At the r2SCAN+rVV10 level, Ba3SnS4 (R3m) shows an effective hole mass mh* along the direction of largest mass of 0.50 m0, a splitting between the top two valence bands at the VBM of 2.15 eV, a smallest vertical gap to the next band up among states near the conduction band edge of 0.00 eV and a minimum energy spacing between the highest and second-highest valence bands near the band edge of 1.97 eV.

At the r2SCAN+rVV10 level, ThRhBi (F-43m) shows an effective hole mass mh* along the direction of largest mass of 0.34 m0, a splitting between the top two valence bands at the VBM of 0.00 eV, a smallest vertical gap to the next band up among states near the conduction band edge of 0.45 eV, a minimum energy spacing between the highest and second-highest valence bands near the band edge of 0.00 eV and a heavier-carrier mean m* of 0.34 m0.

In the lab, As2Te3 (C2/m) shows a hole mass of 0.5 m_e. According to DFT-r2SCAN, alpha-As2Te3 (C2/m) has an effective hole mass mh* along the direction of largest mass of 1.37 m0, a splitting between the top two valence bands at the VBM of 0.42 eV, a smallest vertical gap to the next band up among states near the conduction band edge of 0.15 eV, a minimum energy spacing between the highest and second-highest valence bands near the band edge of 0.14 eV and a conduction-band complexity factor from r2SCAN of 5.0.

According to DFT-r2SCAN, Sr2TaSbO6 (P2_1/c) has an effective hole mass mh* along the direction of largest mass of 0.54 m0, a splitting between the top two valence bands at the VBM of 0.00 eV, a smallest vertical gap to the next band up among states near the conduction band edge of 0.14 eV, a minimum energy spacing between the highest and second-highest valence bands near the band edge of 0.00 eV, a splitting between the spin-up and spin-down conduction band minima of 0.00 eV and an energy separation between the VBM and the opposite-spin valence band edge of 0.00 eV.

At the r2SCAN+rVV10 level, NaLiBa2Bi2 (P-6m2) shows an effective hole mass mh* along the direction of largest mass of 0.51 m0, a splitting between the top two valence bands at the VBM of 0.31 eV, a smallest vertical gap to the next band up among states near the conduction band edge of 0.88 eV, a minimum energy spacing between the highest and second-highest valence bands near the band edge of 0.22 eV, a heavier-carrier mean m* of 0.34 m0 and a contrast between the preferred directions of electrons and holes of 12.0.

At the r2SCAN+rVV10 level, Hg2InSe3I (P1) shows an effective hole mass mh* along the direction of largest mass of 4.04 m0, a splitting between the top two valence bands at the VBM of 0.21 eV, a smallest vertical gap to the next band up among states near the conduction band edge of 1.41 eV, a minimum energy spacing between the highest and second-highest valence bands near the band edge of 0.14 eV, a splitting between the spin-up and spin-down conduction band minima of 0.00 eV and an energy separation between the VBM and the opposite-spin valence band edge of 0.00 eV.

At the r2SCAN+rVV10 level, HfZrSe2S4 (Pm) (remark: or more) shows an effective hole mass mh* along the direction of largest mass of 50 m0.

At the DFT-r2SCAN level, Tl2MoSe4 (I-42m) shows an effective hole mass mh* along the direction of largest mass of 1.41 m0, a splitting between the top two valence bands at the VBM of 0.00 eV, a smallest vertical gap to the next band up among states near the conduction band edge of 0.11 eV, a minimum energy spacing between the highest and second-highest valence bands near the band edge of 0.00 eV and a heavier-carrier mean m* of 1.24 m0.

According to DFT-r2SCAN, OsSbS (P2_1/c) has an effective hole mass mh* along the direction of largest mass of 1.67 m0, a density of states effective mass of holes mdh of 2.05 m0, a splitting between the top two valence bands at the VBM of 0.36 eV, a minimum energy spacing between the highest and second-highest valence bands near the band edge of 0.00 eV and a max(me*, mh*) over all directions of 2.60 m0.

According to r2SCAN+D4, Lu2CCl2 (R-3m) (remark: or more) has an effective hole mass mh* along the direction of largest mass of 50 m0.

At the r2SCAN+rVV10 level, vacancy-ordered double perovskite Cs2PdBr6 shows an effective hole mass mh* along the direction of largest mass of 1.654 m0, a splitting between the top two valence bands at the VBM of 0.00 eV, a max(me*, mh*) over all directions of 1.65 m0 and a heavier of the conduction- and valence-band DOS masses of 6.18 m0.

According to r2SCAN+rVV10, HfS2I2 (C2/m) has an effective hole mass mh* along the direction of largest mass of 6.75 m0, a splitting between the top two valence bands at the VBM of 0.21 eV, a smallest vertical gap to the next band up among states near the conduction band edge of 0.74 eV, a minimum energy spacing between the highest and second-highest valence bands near the band edge of 0.07 eV and a mean in-plane effective mass of electrons me* of 1.83 m0.

At the DFT-r2SCAN level, ZnBe2N2 (R-3m) shows an effective hole mass mh* along the direction of largest mass of 1.53 m0, a splitting between the top two valence bands at the VBM of 0.00 eV, a smallest vertical gap to the next band up among states near the conduction band edge of 4.54 eV and a minimum energy spacing between the highest and second-highest valence bands near the band edge of 0.00 eV.

At the DFT-r2SCAN level, Na2Pb2O3 (C2/c) shows an effective hole mass mh* along the direction of largest mass of 6.20 m0, a splitting between the top two valence bands at the VBM of 0.28 eV, a smallest vertical gap to the next band up among states near the conduction band edge of 0.54 eV, a minimum energy spacing between the highest and second-highest valence bands near the band edge of 0.09 eV, a splitting between the spin-up and spin-down conduction band minima of 0.00 eV and an energy separation between the VBM and the opposite-spin valence band edge of 0.00 eV.

According to DFT-r2SCAN, LaAcO2Te (Cmmm) has an effective hole mass mh* along the direction of largest mass of 7.16 m0, a splitting between the top two valence bands at the VBM of 0.27 eV, a smallest vertical gap to the next band up among states near the conduction band edge of 0.11 eV, a minimum energy spacing between the highest and second-highest valence bands near the band edge of 0.00 eV, a splitting between the spin-up and spin-down conduction band minima of 0.00 eV and an energy separation between the VBM and the opposite-spin valence band edge of 0.00 eV.

At the r2SCAN+rVV10 level, InTeCl (Pnnm) shows an effective hole mass mh* along the direction of largest mass of 1.41 m0, a splitting between the top two valence bands at the VBM of 0.03 eV, a smallest vertical gap to the next band up among states near the conduction band edge of 0.36 eV, a minimum energy spacing between the highest and second-highest valence bands near the band edge of 0.00 eV, a splitting between the spin-up and spin-down conduction band minima of 0.00 eV and an energy separation between the VBM and the opposite-spin valence band edge of 0.00 eV.

At the DFT-r2SCAN level, ZnTiN2 (I-42d) shows an effective hole mass mh* along the direction of largest mass of 1.39 m0, a splitting between the top two valence bands at the VBM of 0.69 eV, a smallest vertical gap to the next band up among states near the conduction band edge of 1.29 eV, a minimum energy spacing between the highest and second-highest valence bands near the band edge of 0.44 eV, a heavier-carrier mean m* of 1.10 m0 and an electron–hole mass asymmetry (larger mean mass divided by smaller) of 1.47.

At the DFT-r2SCAN level, CdSb2O6 (P-31m) shows an effective hole mass mh* along the direction of largest mass of 13.57 m0, a splitting between the top two valence bands at the VBM of 0.32 eV, a min[E_CB2(k) − E_CB1(k)] for k near the CBM of 4.05 eV and a minimum energy spacing between the highest and second-highest valence bands near the band edge of 0.05 eV.

According to r2SCAN+rVV10, LiScNiSn (F-43m) has an effective hole mass mh* along the direction of largest mass of 0.41 m0, a splitting between the top two valence bands at the VBM of 0.83 eV, a smallest vertical gap to the next band up among states near the conduction band edge of 1.43 eV, a minimum energy spacing between the highest and second-highest valence bands near the band edge of 0.25 eV and an n-type Fermi surface complexity factor Nv*K* of 12.2.

At the DFT-r2SCAN level, Ag2SrGeS4 (I222) shows an effective hole mass mh* along the direction of largest mass of 0.886 m0 and a splitting between the top two valence bands at the VBM of 1.89 eV.

According to r2SCAN+rVV10, KMn2PSe (I4mm) (remark: or more) has an effective hole mass mh* along the direction of largest mass of 50 m0.

At the DFT-r2SCAN level, KCrHfS4 (P2/m) (remark: or more) shows an effective hole mass mh* along the direction of largest mass of 50 m0.

According to r2SCAN+rVV10, Cd2ZnTeO6 (P-1) has an effective hole mass mh* along the direction of largest mass of 30.07 m0, a splitting between the top two valence bands at the VBM of 0.42 eV, a smallest vertical gap to the next band up among states near the conduction band edge of 3.01 eV, a minimum energy spacing between the highest and second-highest valence bands near the band edge of 0.14 eV, a splitting between the spin-up and spin-down conduction band minima of 0.00 eV and an energy separation between the VBM and the opposite-spin valence band edge of 0.00 eV.

At the DFT-r2SCAN level, Sr2YH7 (Immm) shows an effective hole mass mh* along the direction of largest mass of 0.36 m0, a density of states effective mass of holes mdh of 0.30 m0, a splitting between the top two valence bands at the VBM of 2.03 eV and a minimum energy spacing between the highest and second-highest valence bands near the band edge of 1.86 eV.

At the DFT-r2SCAN level, LiMg4Sb3 (R-3m) shows an effective hole mass mh* along the direction of largest mass of 1.38 m0, a density of states effective mass of holes mdh of 0.66 m0, a splitting between the top two valence bands at the VBM of 0.17 eV, a minimum energy spacing between the highest and second-highest valence bands near the band edge of 0.09 eV and an n-type Fermi surface complexity factor Nv*K* of 6.3.

At the DFT-r2SCAN level, LiBa2Fe2N3 (C2/c) shows an effective hole mass mh* along the direction of largest mass of 9.28 m0, a splitting between the top two valence bands at the VBM of 1.03 eV, a smallest vertical gap to the next band up among states near the conduction band edge of 0.04 eV, a minimum energy spacing between the highest and second-highest valence bands near the band edge of 0.83 eV, a splitting between the spin-up and spin-down conduction band minima of 0.00 eV and an energy separation between the VBM and the opposite-spin valence band edge of 0.00 eV.

According to DFT-r2SCAN, RaBeO2 (Cmce) has an effective hole mass mh* along the direction of largest mass of 15.2 m0, a splitting between the top two valence bands at the VBM of 0.00 eV, a smallest vertical gap to the next band up among states near the conduction band edge of 0.08 eV and a minimum energy spacing between the highest and second-highest valence bands near the band edge of 0.00 eV.

At the DFT-r2SCAN level, zircon-type YVO4 shows an effective hole mass mh* along the direction of largest mass of 6.99 m0, a splitting between the top two valence bands at the VBM of 0.39 eV, a smallest vertical gap to the next band up among states near the conduction band edge of 0.62 eV, a minimum energy spacing between the highest and second-highest valence bands near the band edge of 0.08 eV, a splitting between the spin-up and spin-down conduction band minima of 0.00 eV and an energy separation between the VBM and the opposite-spin valence band edge of 0.00 eV.

According to DFT-r2SCAN, BeGa2O4 (I-42d) has an effective hole mass mh* along the direction of largest mass of 4.91 m0, a splitting between the top two valence bands at the VBM of 0.05 eV, a smallest vertical gap to the next band up among states near the conduction band edge of 2.93 eV and a minimum energy spacing between the highest and second-highest valence bands near the band edge of 0.00 eV.

At the DFT-r2SCAN level, BiCd2O2(AsO4) (Cmc2_1) shows an effective hole mass mh* along the direction of largest mass of 36.99 m0, a splitting between the top two valence bands at the VBM of 0.08 eV, a smallest vertical gap to the next band up among states near the conduction band edge of 1.22 eV, a minimum energy spacing between the highest and second-highest valence bands near the band edge of 0.00 eV, a splitting between the spin-up and spin-down conduction band minima of 0.00 eV and an energy separation between the VBM and the opposite-spin valence band edge of 0.00 eV.

At the DFT-r2SCAN level, HgSb2O6 (P-31m) shows an effective hole mass mh* along the direction of largest mass of 1.42 m0, a splitting between the top two valence bands at the VBM of 0.00 eV, a smallest vertical gap to the next band up among states near the conduction band edge of 4.79 eV, a minimum energy spacing between the highest and second-highest valence bands near the band edge of 0.00 eV, a splitting between the spin-up and spin-down conduction band minima of 0.00 eV and an energy separation between the VBM and the opposite-spin valence band edge of 0.00 eV.

At the DFT-r2SCAN level, Mg2BiI (R-3m) (remark: or more) shows an effective hole mass mh* along the direction of largest mass of 50 m0.